[DFT-PBEsol] YPtSn [F-43m]: cell volume = 283.1 Å³, number of formula units Z = 4, volume per atom = 23.59 Å³
[DFT-PBE] HfGeO4 [Cmmm]: cell volume (Z = 2) = 135.3 Å³, volume per atom = 11.28 Å³
[PET-OMat-S (machine-learned potential)] TaSi5Ge6 [P-4m2]: cell volume = 271.0 Å³, number of atoms in the cell = 12, volume per atom = 22.58 Å³
[DFT-PBEsol] Pu2Pt2In [P4/mbm] (remark: not the ground state): cell volume (Z = 2) = 215.4 Å³
[DFT-r2SCAN] Ta4SnC2Se [P-6m2]: cell volume = 122.4 Å³, number of atoms in the cell = 8
[PBE+U] BaFe2Ga2O7 [C2/c]: cell volume (48 atoms) = 763.2 Å³, volume per atom = 15.90 Å³
[r2SCAN+U] Cs2RbCo2F7 [Imm2]: cell volume = 403.0 Å³, number of atoms in the cell = 24
[rev-vdW-DF2] Pd2Ni2GeSi [P4mm]: cell volume = 79.31 Å³, number of atoms in the cell = 6
[r2SCAN+rVV10] AuAg4 [Immm]: cell volume (10 atoms) = 169.7 Å³
[DFT-PBE] NbTiN2 [P-3m1]: cell volume = 41.72 Å³, number of formula units Z = 1
[DFT-r2SCAN] Ti3InO [Pm-3m]: cell volume = 74.15 Å³, number of formula units Z = 1
[GAM] ZnO [P6_3/m]: cell volume = 184.1 Å³, number of formula units Z = 6
[DFT-r2SCAN] Bi2Cu3O8 [P2_1/c]: cell volume (26 atoms) = 328.6 Å³, volume per atom = 12.64 Å³
[DFT-r2SCAN] Ca2Y4Au4ZnAgIn6 [Imm2]: cell volume = 823.4 Å³, number of formula units Z = 2
[PBE0] M'-YTaO4: cell volume = 147.1 Å³, number of atoms in the cell = 12, volume per atom = 12.26 Å³
[DFT-r2SCAN] ScTiAs2 [C2/m]: cell volume (32 atoms) = 607.5 Å³